Computed values

| Compound | Theory | Remark | Result |
|---|---|---|---|
| amorphous tin-germanium-antimony-selenium (13 at.% Sn, 5 at.% Ge, 6 at.% Sb and 76 at.% Se) | r2SCAN+rVV10 | a learned potential made the glass; this method failed its lab check; its conductivities tend to be low | Allen-Feldman thermal conductivity (600 K) 0.141 W/(m K) |
| a-Si0.716C0.135N0.149:H (26 at.% H, ρ = 2.254 g/cm³) | r2SCAN+rVV10 | a learned potential made the glass; the alloy has partly unmixed; this method failed its lab check; its conductivities tend to be low | Allen-Feldman thermal conductivity (100 K) 0.366 W/(m K); Allen-Feldman thermal conductivity (150 K) 0.496 W/(m K); Allen-Feldman thermal conductivity (200 K) 0.577 W/(m K); Allen-Feldman thermal conductivity (250 K) 0.628 W/(m K); Allen-Feldman thermal conductivity (400 K) 0.703 W/(m K); Allen-Feldman thermal conductivity (500 K) 0.725 W/(m K) |
| amorphous Al82Si12Hf6 oxynitride with 50% N | r2SCAN+rVV10 | a learned potential made the glass; this method failed its lab check; its conductivities tend to be low | Allen-Feldman thermal conductivity (600 K) 1.62 W/(m K) |
| amorphous As23Sb23Se54 | r2SCAN+rVV10 | a learned potential made the glass; this method failed its lab check; its conductivities tend to be low | Allen-Feldman thermal conductivity (600 K) 0.160 W/(m K) |
| a-Si32.5Y3.2O53.4N10.9 | r2SCAN+rVV10 | a learned potential made the glass; this method failed its lab check; its conductivities tend to be low | Allen-Feldman thermal conductivity (600 K) 1.11 W/(m K) |
| amorphous germanium-antimony-tellurium (34 at.% Ge, 36 at.% Sb and 30 at.% Te) | r2SCAN+rVV10 | a learned potential made the glass; this method failed its lab check; its conductivities tend to be low | Allen-Feldman thermal conductivity (600 K) 0.168 W/(m K) |
| a-Ta-Si-O (cation ratio Ta:Si = 74:26) | r2SCAN+rVV10 | a learned potential made the glass; this method failed its lab check; its conductivities tend to be low | Allen-Feldman thermal conductivity (100 K) 0.323 W/(m K); Allen-Feldman thermal conductivity (150 K) 0.423 W/(m K); Allen-Feldman thermal conductivity (200 K) 0.493 W/(m K); Allen-Feldman thermal conductivity (250 K) 0.546 W/(m K); Allen-Feldman thermal conductivity (400 K) 0.645 W/(m K); Allen-Feldman thermal conductivity (500 K) 0.681 W/(m K) |
| a-(Ti0.58Hf0.37Ge0.05)O2 | r2SCAN+rVV10 | a learned potential made the glass; this method failed its lab check; its conductivities tend to be low | Allen-Feldman thermal conductivity (100 K) 0.417 W/(m K); Allen-Feldman thermal conductivity (150 K) 0.610 W/(m K); Allen-Feldman thermal conductivity (200 K) 0.757 W/(m K); Allen-Feldman thermal conductivity (250 K) 0.865 W/(m K); Allen-Feldman thermal conductivity (400 K) 1.05 W/(m K); Allen-Feldman thermal conductivity (500 K) 1.10 W/(m K) |
| amorphous Bi/Ti-doped ZrO2 (9 cation % Bi and 5 cation % Ti) | r2SCAN+rVV10 | a learned potential made the glass; this method failed its lab check; its conductivities tend to be low | Allen-Feldman thermal conductivity (100 K) 0.464 W/(m K); Allen-Feldman thermal conductivity (150 K) 0.667 W/(m K); Allen-Feldman thermal conductivity (200 K) 0.811 W/(m K); Allen-Feldman thermal conductivity (250 K) 0.911 W/(m K); Allen-Feldman thermal conductivity (400 K) 1.07 W/(m K); Allen-Feldman thermal conductivity (500 K) 1.11 W/(m K) |
| a-In-Ge-Sn-Si-O (cation ratio In:Ge:Sn:Si = 57:22:13:8) | r2SCAN+rVV10 | a learned potential made the glass; this method failed its lab check; its conductivities tend to be low | Allen-Feldman thermal conductivity (100 K) 0.394 W/(m K); Allen-Feldman thermal conductivity (150 K) 0.512 W/(m K); Allen-Feldman thermal conductivity (200 K) 0.590 W/(m K); Allen-Feldman thermal conductivity (250 K) 0.643 W/(m K); Allen-Feldman thermal conductivity (400 K) 0.725 W/(m K); Allen-Feldman thermal conductivity (500 K) 0.750 W/(m K) |
| amorphous Hf53La19Y19Si9 oxide | r2SCAN+rVV10 | a learned potential made the glass; this method failed its lab check; its conductivities tend to be low | Allen-Feldman thermal conductivity (100 K) 0.409 W/(m K); Allen-Feldman thermal conductivity (150 K) 0.556 W/(m K); Allen-Feldman thermal conductivity (200 K) 0.661 W/(m K); Allen-Feldman thermal conductivity (250 K) 0.735 W/(m K); Allen-Feldman thermal conductivity (400 K) 0.849 W/(m K); Allen-Feldman thermal conductivity (500 K) 0.884 W/(m K) |
| a-Si-Y-K-Ca-O (cation ratio Si:Y:K:Ca = 52:29:13:6) | r2SCAN+rVV10 | a learned potential made the glass; this method failed its lab check; its conductivities tend to be low | Allen-Feldman thermal conductivity (100 K) 0.385 W/(m K); Allen-Feldman thermal conductivity (150 K) 0.499 W/(m K); Allen-Feldman thermal conductivity (200 K) 0.572 W/(m K); Allen-Feldman thermal conductivity (250 K) 0.624 W/(m K); Allen-Feldman thermal conductivity (400 K) 0.714 W/(m K); Allen-Feldman thermal conductivity (500 K) 0.746 W/(m K) |
| amorphous Al-doped SiO2 (5 cation % Al) | r2SCAN+rVV10 | a learned potential made the glass; the cells have voids; this method failed its lab check; its conductivities tend to be low | Allen-Feldman thermal conductivity (100 K) 0.443 W/(m K); Allen-Feldman thermal conductivity (150 K) 0.626 W/(m K); Allen-Feldman thermal conductivity (200 K) 0.754 W/(m K); Allen-Feldman thermal conductivity (250 K) 0.847 W/(m K); Allen-Feldman thermal conductivity (400 K) 1.01 W/(m K); Allen-Feldman thermal conductivity (500 K) 1.07 W/(m K) |
| amorphous Hf70Al21Ti9 oxide | r2SCAN+rVV10 | a learned potential made the glass; this method failed its lab check; its conductivities tend to be low | Allen-Feldman thermal conductivity (100 K) 0.373 W/(m K); Allen-Feldman thermal conductivity (150 K) 0.531 W/(m K); Allen-Feldman thermal conductivity (200 K) 0.658 W/(m K); Allen-Feldman thermal conductivity (250 K) 0.753 W/(m K); Allen-Feldman thermal conductivity (400 K) 0.912 W/(m K); Allen-Feldman thermal conductivity (500 K) 0.963 W/(m K) |
| amorphous Al65Si35 oxynitride with 20% N | r2SCAN+rVV10 | a learned potential made the glass; this method failed its lab check; its conductivities tend to be low | Allen-Feldman thermal conductivity (100 K) 0.511 W/(m K); Allen-Feldman thermal conductivity (150 K) 0.803 W/(m K); Allen-Feldman thermal conductivity (200 K) 1.03 W/(m K); Allen-Feldman thermal conductivity (250 K) 1.19 W/(m K); Allen-Feldman thermal conductivity (400 K) 1.47 W/(m K); Allen-Feldman thermal conductivity (500 K) 1.57 W/(m K) |
| a-Al-Si-Hf-Zr-O (cation ratio Al:Si:Hf:Zr = 65:16:10:9) | r2SCAN+rVV10 | a learned potential made the glass; this method failed its lab check; its conductivities tend to be low | Allen-Feldman thermal conductivity (600 K) 1.34 W/(m K) |
| amorphous C78H22 at 2.661 g/cm³ | r2SCAN+rVV10 | a learned potential made the glass; the glass is under strong stress; this method failed its lab check; its conductivities tend to be low | Allen-Feldman thermal conductivity (100 K) 0.429 W/(m K); Allen-Feldman thermal conductivity (150 K) 0.812 W/(m K); Allen-Feldman thermal conductivity (200 K) 1.20 W/(m K); Allen-Feldman thermal conductivity (250 K) 1.56 W/(m K); Allen-Feldman thermal conductivity (400 K) 2.35 W/(m K); Allen-Feldman thermal conductivity (500 K) 2.68 W/(m K) |
| a-Si37O40.9N22 | r2SCAN+rVV10 | a learned potential made the glass; this method failed its lab check; its conductivities tend to be low | Allen-Feldman thermal conductivity (600 K) 1.29 W/(m K) |
| a-Al2HfO5 | r2SCAN+rVV10 | a learned potential made the glass; this method failed its lab check; its conductivities tend to be low | Allen-Feldman thermal conductivity (600 K) 1.24 W/(m K) |
| amorphous silicon-arsenic-tellurium (23 at.% Si, 26 at.% As and 51 at.% Te) | r2SCAN+rVV10 | a learned potential made the glass; this method failed its lab check; its conductivities tend to be low | Allen-Feldman thermal conductivity (600 K) 0.120 W/(m K) |
| amorphous Ge25As14Te33Se28 | r2SCAN+rVV10 | a learned potential made the glass; this method failed its lab check; its conductivities tend to be low | Allen-Feldman thermal conductivity (600 K) 0.133 W/(m K) |
| a-Ti-Y-O (cation ratio Ti:Y = 64:36) | r2SCAN+rVV10 | a learned potential made the glass; this method failed its lab check; its conductivities tend to be low | Allen-Feldman thermal conductivity (600 K) 1.25 W/(m K) |
| amorphous tin-germanium-tellurium (8 at.% Sn, 39 at.% Ge and 53 at.% Te) | r2SCAN+rVV10 | a learned potential made the glass; this method failed its lab check; its conductivities tend to be low | Allen-Feldman thermal conductivity (100 K) 0.152 W/(m K); Allen-Feldman thermal conductivity (150 K) 0.158 W/(m K); Allen-Feldman thermal conductivity (200 K) 0.161 W/(m K); Allen-Feldman thermal conductivity (250 K) 0.162 W/(m K); Allen-Feldman thermal conductivity (400 K) 0.163 W/(m K); Allen-Feldman thermal conductivity (500 K) 0.164 W/(m K) |
| a-Al-Hf-O (cation ratio Al:Hf = 68:32) | r2SCAN+rVV10 | a learned potential made the glass; this method failed its lab check; its conductivities tend to be low | Allen-Feldman thermal conductivity (100 K) 0.389 W/(m K); Allen-Feldman thermal conductivity (150 K) 0.604 W/(m K); Allen-Feldman thermal conductivity (200 K) 0.779 W/(m K); Allen-Feldman thermal conductivity (250 K) 0.912 W/(m K); Allen-Feldman thermal conductivity (400 K) 1.14 W/(m K); Allen-Feldman thermal conductivity (500 K) 1.21 W/(m K) |